Calculated properties

Q: What does SevenNet-0 (machine-learned potential) give for CdMg4S5 (space group R3m)?
A: The unit cell volume (hexagonal axes) is 711.7 Å³ and the number of formula units Z is 3.

Task: estimate the r²SCAN result for Ge2Te3 (space group C2/m, no. 12).
Answer: volume of the conventional unit cell 764.4 Å³, number of formula units Z 4 and volume per atom 38.22 Å³

Q: What does r2SCAN+SOC give for palladium boride (Pd2B) (space group Pnnm, no. 58)?
A: The unit cell volume is 76.11 Å³, the number of atoms in the cell is 6 and the volume per atom is 12.68 Å³.

Task: estimate the PBE result for La2MgSn2 intermetallic (space group P4/mbm, no. 127).
Answer: conventional cell volume (10 atoms) 303.9 Å³

Q: What does r²SCAN give for Li2TaNbO6 (space group R3)?
A: The volume of the unit cell (hexagonal axes, 30 atoms) is 316.2 Å³.

Task: estimate the PBEsol result for wurtzite MgTe (space group P63mc).
Answer: volume of the unit cell 133.6 Å³ and number of atoms in the cell 4

Task: estimate the PBEsol result for titanium aluminum carbide (Ti2AlC) (space group R3m, no. 160).
Answer: cell volume (hexagonal axes) 163.4 Å³ and number of atoms in the cell 12

Task: estimate the PBE result for FeIrMn2 (space group Fm-3m).
Answer: volume of the unit cell (Z = 4) 202.4 Å³

Q: What does vdW-DF-C09 give for copper oxide (Cu3O) (space group P6322, no. 182)?
A: The conventional cell volume is 88.46 Å³ and the number of formula units Z is 2.

Task: estimate the r2SCAN+rVV10 result for BaGaSi (space group P-6m2).
Answer: volume of the unit cell 79.17 Å³ and number of atoms in the cell 3

Q: What does PET-OMat-S (machine-learned potential) give for ordered Hf0.5Zr0.5O2 (space group P-4m2, no. 115)?
A: The volume of the unit cell (6 atoms) is 68.40 Å³.

Task: estimate the r²SCAN result for La3CSb (space group Pm-3m).
Answer: unit cell volume 139.6 Å³ and number of atoms in the cell 5

Q: What does r²SCAN give for BaBeSiO4 (space group Cm, no. 8)?
A: The cell volume V (14 atoms) is 191.2 Å³ and the volume per atom is 13.66 Å³.

Q: What does PBEsol give for EuPO4 (space group P21/c, no. 14)?
A: The cell volume is 283.7 Å³ and the number of formula units Z is 4.

Task: estimate the PBE+U result for rubidium nickel oxide (Rb6NiO4) (space group P63mc, no. 186).
Answer: cell volume 494.3 Å³, number of atoms in the cell 22 and volume per atom 22.47 Å³

Task: estimate the PBE+D3(BJ) result for Bi4O3S3 (space group C2).
Answer: conventional cell volume (20 atoms) 415.0 Å³

Task: estimate the r²SCAN result for WTi3 intermetallic (space group R-3m, no. 166).
Answer: conventional cell volume (hexagonal axes) 197.2 Å³, number of atoms in the cell 12 and volume per atom 16.43 Å³

Q: What does PET-OMAD-S (machine-learned potential) give for ordered Sn0.8Ge0.2Te (space group I4, no. 79)?
A: The cell volume is 600.3 Å³ and the number of atoms in the cell is 20.

Q: What does r²SCAN give for cobalt phosphide (Co9P) (space group C2/m, no. 12)?
A: The unit-cell volume (40 atoms) is 434.0 Å³ and the volume per atom is 10.85 Å³.

Task: estimate the PET-MAD-S 1.6 (machine-learned potential) result for NaLi2Sc3N3Cl3 (space group Cm).
Answer: cell volume 355.3 Å³ and number of atoms in the cell 24

Q: What does r²SCAN give for scandium hafnium vanadium oxide (Sc2HfVO) (space group P4/mmm, no. 123) (remark: not the ground state)?
A: The cell volume (Z = 1) is 84.85 Å³.

Q: What does PET-OMat-S+D3(BJ) (machine-learned potential) give for Se (space group P3121, no. 152)?
A: The volume of the unit cell (3 atoms) is 75.90 Å³.

Task: estimate the PET-MAD-S 1.6 (machine-learned potential) result for ordered InSb0.75As0.25 (space group P-43m, no. 215).
Answer: volume of the conventional unit cell 265.9 Å³, number of atoms in the cell 8 and volume per atom 33.23 Å³

Q: What does r²SCAN give for BaPtAl6 intermetallic (space group P4/mmm, no. 123)?
A: The cell volume is 165.7 Å³ and the number of formula units Z is 1.

Q: What does revPBE give for NaCl-type TbN?
A: The unit cell volume (Z = 4) is 123.0 Å³.

Task: estimate the r²SCAN result for Pd2CuIn (space group P3m1).
Answer: cell volume V 63.53 Å³ and number of formula units Z 1

Q: What does MACE-MPA-0+D3(BJ) (machine-learned potential) give for gallium aluminum arsenide (Ga2AlAs3) (space group P3m1, no. 156)?
A: The unit cell volume (Z = 1) is 136.9 Å³.

Task: estimate the r2SCAN+rVV10 result for C7H7Br (space group P21, no. 4).
Answer: conventional cell volume (Z = 2) 312.0 Å³

Task: estimate the PBEsol result for rubidium cesium scandium sulfide (RbCsSc2S4) (space group P-6m2, no. 187).
Answer: volume of the unit cell (8 atoms) 192.9 Å³

Q: What does r2SCAN+rVV10 give for C6H13Cl2CoN5O4 (space group P-1)?
A: The cell volume V is 588.4 Å³ and the number of formula units Z is 2.

Task: estimate the MACE-MPA-0 (machine-learned potential) result for iron chloride (FeCl2) (space group P42/mnm, no. 136) (remark: not the ground state).
Answer: cell volume V 133.8 Å³ and number of atoms in the cell 6

Q: What does PBE give for zinc-blende TiC (space group F-43m, no. 216)?
A: The volume of the unit cell (8 atoms) is 105.8 Å³ and the volume per atom is 13.22 Å³.